Simulation summary

| Crystal | Symmetry | Case | Method | Softest optical mode frequency at q = 0 (negative if unstable) [cm-1] |
|---|---|---|---|---|
| RuB | P-6m2 | +2% biaxial strain in the (10-10) plane | SG4 | 524.7 |